Computed values

## Ca2CeHfP4 (space group P2/m)
r2SCAN meta-GGA results
energy above the ground-state hull: 20 meV/atom
cohesive energy per atom: 4.98 eV/atom
calculated density: 4.76 g/cm³
ΔEf with SOC: -1.473 eV/atom

## CaMg30FeO32 (space group P4/mmm, no. 123)
r²SCAN+U results
energy above the ground-state hull: 19 meV/atom
calculated density: 3.66 g/cm³

## Rb6PbBr8 (space group R-3, no. 148)
r²SCAN+rVV10 results
energy above the ground-state hull: 22 meV/atom
cohesive energy per atom: 3.12 eV/atom
calculated density: 3.94 g/cm³
ΔEf with SOC: -1.770 eV/atom

## C11H12Cl2 (space group P-1, no. 2)
r²SCAN+rVV10 results
energy above the ground-state hull: 160 meV/atom
cohesive energy per atom: 4.69 eV/atom
calculated density: 1.46 g/cm³

## HgNiPuO6 (space group C2/c, no. 15)
r²SCAN+U results
energy above the ground-state hull: 180 meV/atom
calculated density: 8.00 g/cm³

## C16H10N4 (space group C2, no. 5)
r²SCAN+rVV10 results
energy above the ground-state hull: 223 meV/atom
cohesive energy per atom: 5.47 eV/atom
calculated density: 1.55 g/cm³

## Ac2SiO4(CO3) (space group P-1, no. 2)
r2SCAN meta-GGA results
energy above the ground-state hull: 0.0 meV/atom
cohesive energy per atom: 6.67 eV/atom
calculated density: 6.59 g/cm³
ΔEf with SOC: -3.104 eV/atom

## KCaSbS4 (space group P21/m, no. 11)
r²SCAN+rVV10 results
energy above the ground-state hull: 55 meV/atom
cohesive energy per atom: 3.76 eV/atom
calculated density: 2.86 g/cm³
ΔEf with SOC: -1.149 eV/atom

## NaBaPdH3 (space group P63/mmc, no. 194)
r2SCAN meta-GGA results
energy above the ground-state hull: 0.0 meV/atom
cohesive energy per atom: 2.88 eV/atom
calculated density: 4.64 g/cm³

## K2Ca3Cl8 (space group C2/m, no. 12)
r²SCAN+rVV10 results
energy above the ground-state hull: 31 meV/atom
cohesive energy per atom: 4.11 eV/atom
calculated density: 2.00 g/cm³

## FrPtAtO6 (space group P312)
r2SCAN meta-GGA results
energy above the ground-state hull: 64 meV/atom
calculated density: 6.93 g/cm³
ΔEf with SOC: -0.599 eV/atom

## RhNbO4 (space group I41md, no. 109)
r2SCAN meta-GGA results
energy above the ground-state hull: 12 meV/atom
cohesive energy per atom: 5.94 eV/atom
calculated density: 6.41 g/cm³

## K3Ce2USe6 (space group C2/m, no. 12)
r²SCAN+rVV10 results
energy above the ground-state hull: 0.0 meV/atom
cohesive energy per atom: 4.70 eV/atom
calculated density: 4.96 g/cm³
ΔEf with SOC: -1.883 eV/atom

## SrPb2I6 (space group C2/m, no. 12)
r²SCAN+rVV10 results
energy above the ground-state hull: 6 meV/atom
cohesive energy per atom: 3.00 eV/atom
calculated density: 5.35 g/cm³
ΔEf with SOC: -1.065 eV/atom

## Sr3Br5Cl (space group P2/m, no. 10)
r²SCAN+rVV10 results
energy above the ground-state hull: 72 meV/atom
cohesive energy per atom: 4.07 eV/atom
calculated density: 3.53 g/cm³

## Ac2SiI2 (space group R-3m)
r²SCAN+rVV10 results
energy above the ground-state hull: 0.0 meV/atom
cohesive energy per atom: 4.44 eV/atom
calculated density: 5.94 g/cm³
ΔEf with SOC: -1.344 eV/atom

## Rb2MnI2Cl4 (space group I4/mmm, no. 139)
r²SCAN+U+rVV10 results
energy above the ground-state hull: 132 meV/atom
calculated density: 3.73 g/cm³
ΔEf with SOC: -1.445 eV/atom

## NiFePa2O8 (space group I-4, no. 82)
r²SCAN+U results
energy above the ground-state hull: 92 meV/atom
calculated density: 8.15 g/cm³
ΔEf with SOC: -2.802 eV/atom

## Cs3SrCr2Cl9 (space group C2, no. 5)
r²SCAN+U+rVV10 results
energy above the ground-state hull: 24 meV/atom
calculated density: 3.51 g/cm³

## BaSrGdSbO6 (space group P-1)
r2SCAN meta-GGA results
energy above the ground-state hull: 14 meV/atom
cohesive energy per atom: 5.63 eV/atom
calculated density: 6.71 g/cm³
ΔEf with SOC: -2.882 eV/atom

## KLaHg2Cl8 (space group P-1)
r²SCAN+rVV10 results
energy above the ground-state hull: 100 meV/atom
cohesive energy per atom: 3.10 eV/atom
calculated density: 4.00 g/cm³
ΔEf with SOC: -1.673 eV/atom

## BaPbBe2F8 (space group C2/m, no. 12)
r2SCAN meta-GGA results
energy above the ground-state hull: 59 meV/atom
cohesive energy per atom: 5.07 eV/atom
calculated density: 4.80 g/cm³
ΔEf with SOC: -3.411 eV/atom

## K2SnSi6O15 (space group P-1)
r2SCAN meta-GGA results
energy above the ground-state hull: 0.0 meV/atom
cohesive energy per atom: 5.97 eV/atom
calculated density: 3.08 g/cm³
ΔEf with SOC: -2.815 eV/atom

## Cs3NiBr5 (space group C2/m)
r²SCAN+U+rVV10 results
energy above the ground-state hull: 42 meV/atom
calculated density: 4.21 g/cm³